Calculated properties

SrSc2HfO6 [P-3m1]
functional: DFT (LDA)
remark: doubtful
harmonic mean of the directional hole effective masses: 1.628 m₀

PbSe2Sn [P-1]
functional: rev-vdW-DF2
harmonic mean of the directional hole effective masses: 0.125 m₀

BaN2Zr [I-42d]
functional: DFT-PBEsol
harmonic mean of the directional hole effective masses: 0.891 m₀
arithmetic mean of the Voigt and Reuss shear moduli: 27.77 GPa
Young's modulus (Voigt–Reuss–Hill average): 75.22 GPa
ΔE (vs. P4/nmm phase): 94.01 meV/atom
νH: 0.354

BrClO4Sb2Sr2 [P-1], 2:2 superlattice
functional: optB88-vdW
harmonic mean of the directional hole effective masses: 1.162 m₀

Ba2La2O5 [P4/mmm]
functional: DFT (r2SCAN)
remark: doubtful
harmonic mean of the directional hole effective masses: 1.011 m₀

MgPbS2 [C2/m]
functional: rVV10
remark: doubtful: it relaxed to a cell whose proportions differ from the given one's by over 8%
harmonic mean of the directional hole effective masses: 0.328 m₀
arithmetic mean of the Voigt and Reuss shear moduli: 33.00 GPa
Young's modulus (Voigt–Reuss–Hill average): 84.31 GPa
largest normal-mode wavenumber at the simulation cell's Brillouin-zone center: 258.0 cm-1
νH: 0.277

Ag2Al2STe3 [C2]
functional: DFT (r2SCAN)
harmonic mean of the directional hole effective masses: 0.356 m₀

CdCsF6Y [P312]
functional: hybrid DFT (HSE06)
remark: doubtful
harmonic mean of the directional hole effective masses: 5.909 m₀

AlHgInSe2Te2 [C2]
functional: DFT (r2SCAN)
harmonic mean of the directional hole effective masses: 0.287 m₀

Hf2Sn3S6Se4 [P3m1]
functional: SCAN+rVV10
harmonic mean of the directional hole effective masses: 0.334 m₀

wurtzite-derived N3PZn2, -1.2% strain applied along the [100] axis
functional: DFT-PBEsol
harmonic mean of the directional hole effective masses: 0.833 m₀
ΔE vs. the undeformed cell: 1.317 meV/atom
uniaxial stress (tension positive): -3.284 GPa

S2Sb4SeTe3 [Cm]
functional: r2SCAN+D3(BJ)
harmonic mean of the directional hole effective masses: 0.274 m₀

Cs3FO4S [I4/mcm]
functional: hybrid DFT (HSE06)
remark: doubtful
harmonic mean of the directional hole effective masses: 5.662 m₀

Ca2GeMg2Si [Pmc2_1]
functional: TASK
harmonic mean of the directional hole effective masses: 0.294 m₀

CuHgLiS4Si [I-4]
functional: DFT-PBEsol
remark: doubtful: two programs disagree under PBEsol
harmonic mean of the directional hole effective masses: 0.742 m₀

CTe2 [Pbcn]
functional: r2SCAN+D3(BJ)
remark: doubtful
harmonic mean of the directional hole effective masses: 0.392 m₀

CsI3Zn [Cmc2_1]
functional: DFT-PBEsol
harmonic mean of the directional hole effective masses: 0.722 m₀
arithmetic mean of the Voigt and Reuss shear moduli: 3.56 GPa
Young's modulus (Voigt–Reuss–Hill average): 9.20 GPa
νH: 0.291
isotropic aggregate VP: 1.628 km s⁻¹

Al3Ga5Se7Te [P3m1], under biaxial strain of -0.75% in the (0001) plane
functional: rev-vdW-DF2
harmonic mean of the directional hole effective masses: 0.264 m₀
ΔE vs. the undeformed cell: 1.058 meV/atom
average in-plane stress (tensile positive): -0.808 GPa

Al2BaO6Zr [R32]
functional: LAK
harmonic mean of the directional hole effective masses: 1.087 m₀

Ga4GeSiTe2 [I-4]
functional: TASK
harmonic mean of the directional hole effective masses: 0.171 m₀

Cs2NaScCl6 double perovskite [Fm-3m]
functional: mBEEF
remark: doubtful
harmonic mean of the directional hole effective masses: 2.013 m₀

AgKO2S2Zn3 [Cm]
functional: DFT-PBEsol
remark: doubtful
harmonic mean of the directional hole effective masses: 1.091 m₀

S5SeSn2Ti [Cm]
functional: TM
remark: doubtful
harmonic mean of the directional hole effective masses: 0.389 m₀

GeO8SnZr2 [I-4]
functional: DFT (r2SCAN)
remark: doubtful
harmonic mean of the directional hole effective masses: 3.355 m₀